First-principles data

We ran r2SCAN+rVV10 on UNpBr6 [C2/m] and found that its nearest neighbours (Np–Br) is 2.88 Å and its nearest neighbours (U–Br) is 2.89 Å.

We ran r²SCAN on SrMg2Cu2 [I4/mmm] and found that its nearest neighbours (Cu–Cu) is 2.44 Å, its nearest neighbours (Mg–Cu) is 2.75 Å and its nearest neighbours (Sr–Cu) is 3.31 Å.

When perovskite YGaO3 [Pnma] is calculated with r²SCAN, the nearest neighbours (Ga–O) is 1.98 Å and the nearest neighbours (Y–O) is 2.24 Å.

When Ni4Pt3 [Immm] is calculated with r²SCAN, the nearest neighbours (Ni–Pt) is 2.54 Å.

When LiUI4 [C2/m] is calculated with r2SCAN+rVV10, the nearest neighbours (Li–I) is 3.03 Å and the nearest neighbours (U–I) is 3.08 Å.

When C8H20AlNO [P-1] is calculated with r2SCAN+rVV10, the nearest neighbours (H–C) is 1.09 Å, the nearest neighbours (N–O) is 1.46 Å and the nearest neighbours (Al–O) is 1.86 Å.

We ran r²SCAN on CaMg2Ag2Sn2 [R-3m] and found that its nearest neighbours (Ag–Sn) is 2.81 Å, its nearest neighbours (Mg–Ag) is 2.84 Å and its nearest neighbours (Ca–Sn) is 3.33 Å.

We ran r²SCAN on TlCu3S3 [Pm-3n] and found that its nearest neighbours (Cu–S) is 2.28 Å and its nearest neighbours (Tl–Cu) is 3.60 Å.

When Ti2VMn5B2 [P4/mbm] is calculated with r²SCAN, the nearest neighbours (Mn–B) is 2.12 Å, the nearest neighbours (V–Mn) is 2.47 Å and the nearest neighbours (Ti–Mn) is 2.55 Å.

We ran r2SCAN+rVV10 on Ba8Bi3PI4 [R-3m] and found that its nearest neighbours (Ba–P) is 3.27 Å, its nearest neighbours (Ba–Bi) is 3.42 Å and its nearest neighbours (Ba–I) is 3.68 Å.

When Tl4YAc3S8 [R-3m] is calculated with r2SCAN+rVV10, the nearest neighbours (Y–S) is 2.81 Å, the nearest neighbours (Ac–S) is 2.96 Å and the nearest neighbours (Tl–S) is 3.24 Å.

We ran r2SCAN+rVV10 on Tl3PaU3S8 [R-3m] and found that its nearest neighbours (Pa–S) is 2.75 Å, its nearest neighbours (U–S) is 2.80 Å and its nearest neighbours (Tl–S) is 3.23 Å.

When Y8CN3 [R-3m] is calculated with r2SCAN+rVV10, the nearest neighbours (Y–N) is 2.43 Å and the nearest neighbours (Y–C) is 2.46 Å.

We ran r2SCAN+rVV10 on Tl3CrSn2Se6 [C2/m] and found that its nearest neighbours (Cr–Se) is 2.55 Å, its nearest neighbours (Sn–Se) is 2.81 Å and its nearest neighbours (Tl–Se) is 3.20 Å.

We ran r²SCAN on Ac2MnPuS6 [R-3] and found that its nearest neighbours (Mn–S) is 2.51 Å, its nearest neighbours (Pu–S) is 2.67 Å and its nearest neighbours (Ac–S) is 2.97 Å.

When CsScTeSe [R3m] is calculated with r2SCAN+rVV10, the nearest neighbours (Sc–Se) is 2.77 Å, the nearest neighbours (Sc–Te) is 2.93 Å and the nearest neighbours (Cs–Se) is 3.54 Å.

When Cd4Te3Se [Pmm2] is calculated with r2SCAN+rVV10, the nearest neighbours (Cd–Se) is 2.66 Å and the nearest neighbours (Cd–Te) is 2.80 Å.

When Y2ZnRhO6 [P21/c] is calculated with r²SCAN, the nearest neighbours (Rh–O) is 1.98 Å, the nearest neighbours (Zn–O) is 2.06 Å and the nearest neighbours (Y–O) is 2.24 Å.

We ran r²SCAN on Ti3SnO7 [P21/m] and found that its nearest neighbours (Ti–O) is 1.76 Å and its nearest neighbours (Sn–O) is 2.14 Å.

We ran r²SCAN on HfNbMoIr [F-43m] and found that its nearest neighbours (Hf–Ir) is 2.80 Å, its nearest neighbours (Hf–Mo) is 2.80 Å and its nearest neighbours (Nb–Mo) is 2.80 Å.

When Cu5Zn3 [P4/mmm] is calculated with r²SCAN, the nearest neighbours (Cu–Cu) is 2.49 Å and the nearest neighbours (Cu–Zn) is 2.50 Å.

We ran r²SCAN on CrNi3P4 [Pm] and found that its nearest neighbours (Cr–P) is 2.23 Å and its nearest neighbours (Ni–P) is 2.27 Å.

We ran r²SCAN on Sr2Pt4GaGe3 [P-4m2] and found that its nearest neighbours (Pt–Ge) is 2.52 Å, its nearest neighbours (Pt–Ga) is 2.55 Å and its nearest neighbours (Sr–Ga) is 3.34 Å.

We ran r²SCAN on V3Fe [Pm-3n] and found that its nearest neighbours (V–V) is 2.32 Å and its nearest neighbours (V–Fe) is 2.59 Å.

We ran r²SCAN on MgIr3(SO4)6 [R3] and found that its nearest neighbours (S–O) is 1.44 Å, its nearest neighbours (Ir–O) is 1.99 Å and its nearest neighbours (Mg–O) is 2.04 Å.

When CuAg2Zn8 [C2/m] is calculated with r²SCAN, the nearest neighbours (Zn–Zn) is 2.61 Å, the nearest neighbours (Cu–Zn) is 2.64 Å and the nearest neighbours (Ag–Zn) is 2.70 Å.

When Cs2Th(NO3)6 [P21/c] is calculated with r²SCAN, the nearest neighbours (N–O) is 1.21 Å, the nearest neighbours (Th–O) is 2.55 Å and the nearest neighbours (Cs–O) is 3.15 Å.

When Y7Ta3O18 [P-1] is calculated with r²SCAN, the nearest neighbours (Ta–O) is 1.93 Å and the nearest neighbours (Y–O) is 2.19 Å.

When YSc2Ag [P4mm] is calculated with r²SCAN, the nearest neighbours (Sc–Ag) is 2.91 Å, the nearest neighbours (Y–Ag) is 3.17 Å and the nearest neighbours (Sc–Sc) is 3.27 Å.

When Sr6Pd3Ag [P21/m] is calculated with r²SCAN, the nearest neighbours (Pd–Pd) is 2.83 Å, the nearest neighbours (Pd–Ag) is 2.89 Å and the nearest neighbours (Sr–Pd) is 3.00 Å.

When YCu11Al [C2/m] is calculated with r²SCAN, the nearest neighbours (Cu–Al) is 2.40 Å, the nearest neighbours (Cu–Cu) is 2.40 Å and the nearest neighbours (Y–Cu) is 3.00 Å.

We ran r²SCAN on ScFeOs [Imma] and found that its nearest neighbours (Fe–Fe) is 2.52 Å, its nearest neighbours (Fe–Os) is 2.56 Å and its nearest neighbours (Sc–Os) is 2.98 Å.